NiAgAl2 (Fm-3m) by r2SCAN meta-GGA → total magnetic moment per formula unit 0.00 μB
tetragonal Ca2Cu3O4Cl2 (I4/mmm) by r2SCAN meta-GGA → total magnetic moment 0.00 μB per formula unit
Cd2Mn3O8 (C2/m) by r2SCAN+U (remark: the magnetic order is undecided) → total magnetic moment 9.00 μB per formula unit
tetragonal CuNbO4 (I4/mcm) by r2SCAN meta-GGA → total magnetic moment 0.00 μB/formula unit